Crystal & Symmetry & Functional & Result \\
\hline
Sc2Hf4In3N3 & C2/c & r2SCAN meta-GGA & unit cell volume (48 atoms) 809.8 Å³; volume per atom 16.87 Å³ \\
As₂Na₂Pt & Cmcm, no. 63 & r²SCAN+rVV10 & conventional cell volume (Z = 4) 429.6 Å³; volume per atom 21.48 Å³ \\
AsAuC & P2/m, no. 10 & r²SCAN+rVV10 & unit cell volume (Z = 24) 1177 Å³; volume per atom 16.35 Å³ \\
KF & Fm-3m & r²SCAN+U+rVV10 & unit cell volume 147.2 Å³; number of atoms in the cell 8; volume per atom 18.40 Å³ \\
CaKS₃Sc & P2₁/m, no. 11 & r²SCAN+rVV10 & unit cell volume (Z = 2) 276.4 Å³ \\
Y6Al2C & Fm-3m & LAK & cell volume V 937.4 Å³; number of atoms in the cell 36 \\
melilite-type Be₂Er₂GeO₇ & - & r²SCANh & volume of the conventional unit cell 253.7 Å³; number of formula units Z 2 \\
LaPt₅ & P6/mmm, no. 191 & GGA-PBEsol & conventional cell volume 109.3 Å³; number of atoms in the cell 6; volume per atom 18.22 Å³ \\
Pd₈Si & I4/mmm, no. 139 & r2SCAN meta-GGA & unit cell volume (18 atoms) 262.8 Å³; volume per atom 14.60 Å³ \\
Pd2TeSe6 & P-31m & GGA-PBEsol & conventional cell volume (9 atoms) 187.6 Å³ \\
N₂SeTe₂Y₄ & C2/m, no. 12 & r2SCAN meta-GGA & unit cell volume (Z = 2) 437.2 Å³; volume per atom 24.29 Å³ \\
As₂Mg₂Pb & P3̄m1, no. 164 & r²SCAN+rVV10 & unit cell volume 121.3 Å³; number of atoms in the cell 5; volume per atom 24.26 Å³ \\
Al₄Cu₃Pt₉ & Amm2, no. 38 & r2SCAN meta-GGA & unit-cell volume (32 atoms) 452.1 Å³; volume per atom 14.13 Å³ \\
Cl₈PdPt & Imm2, no. 44 & GGA-PBE & unit cell volume (Z = 2) 481.1 Å³ \\
MgBePbGeAs4 & C2 & HSE06 hybrid DFT & unit cell volume 1146 Å³; number of formula units Z 6 \\
La2UO6 & Fddd & HSE06 hybrid DFT & unit-cell volume (144 atoms) 2048 Å³ \\
NSeU & P4/nmm, no. 129 & GGA-PBE & conventional cell volume (Z = 2) 102.8 Å³; volume per atom 17.13 Å³ \\
Nb₆PdV & I4/mmm, no. 139 & r2SCAN meta-GGA & volume of the conventional unit cell 274.4 Å³; number of atoms in the cell 16 \\
C₃NbTa₂ & Immm, no. 71 & r2SCAN meta-GGA & volume of the conventional unit cell 133.9 Å³; number of formula units Z 2; volume per atom 11.16 Å³ \\
BrH₂La & C2/m, no. 12 & r²SCAN+D3(BJ) & cell volume V 296.4 Å³; number of formula units Z 4 \\
O₄PbPt & I4₁md, no. 109 & HSE06 hybrid DFT & unit cell volume 293.3 Å³; number of atoms in the cell 24 \\
N₂O₃Ti₃ & Cmcm, no. 63 & GGA-PBEsol & unit cell volume 361.8 Å³; number of formula units Z 4 \\
omega-Nb & - & r2SCAN meta-GGA & volume of the conventional unit cell (3 atoms) 55.09 Å³; volume per atom 18.36 Å³ \\
Ca6SeTe4S & C2/m & r2SCAN meta-GGA & unit cell volume (Z = 2) 718.2 Å³; volume per atom 29.93 Å³ \\